DFT results

- trigonal Ge3S2Se4 (P-3m1): rev-vdW-DF2 conventional cell volume (Z = 1) 197.3 Å³